{"compound": "ZnCoFe4O8", "space_group": "F-43m, cubic", "method": "hybrid DFT (HSE06)", "unit-cell volume [Å³]": 600.9, "number of formula units Z": 4, "volume per atom [Å³]": 10.73}
{"compound": "V3Pt5C2", "space_group": "P4/mbm, tetragonal", "method": "DFT-PBE", "unit-cell volume (Z = 2) [Å³]": 271.2}